When Cd2ZnS3 in P63mc is calculated with HSE06 (remark: doubtful: it includes the strain energy of another functional's geometry), the E_f is -0.78 eV atom⁻¹.
When Sr2CoPdN in P4/mmm is calculated with r²SCAN, the E_f is -0.56 eV atom⁻¹.
When CrSi2 in I4/mmm is calculated with r²SCAN, the E_f is -0.27 eV atom⁻¹. Measurements on CrSi2 (P6222) find a formation enthalpy of -23.1 kcal/mol, or -0.334 eV/atom (298 K).
We ran r²SCAN on Ba4Sr3MgSi4 in Pm and found that its E_f is -0.44 eV atom⁻¹.
When Sn4BiAs2 in P1 is calculated with PBEsol, the E_f is 0.02 eV atom⁻¹.
When SrY2O4 in Fd-3m is calculated with SevenNet-l3i5 (machine-learned potential), the E_f is -3.32 eV atom⁻¹.
We ran r2SCAN+rVV10 on LaBiO2 in R-3m and found that its E_f is -2.51 eV atom⁻¹.
When UIBr2 in Cmcm is calculated with r2SCAN+rVV10, the E_f is -1.59 eV atom⁻¹.
We ran optB88-vdW on ordered Mg0.5Hg0.5Se in R3m (remark: doubtful: it includes the strain energy of another functional's geometry) and found that its E_f is -0.72 eV atom⁻¹.
When Zr7As4 in C2/m is calculated with r²SCAN, the E_f is -1.13 eV atom⁻¹.
We ran LDA on CdGaBiSe in R3m and found that its E_f is -0.25 eV atom⁻¹.
When Na4P2Se6 in Cmce is calculated with r2SCAN+rVV10, the E_f is -0.84 eV atom⁻¹.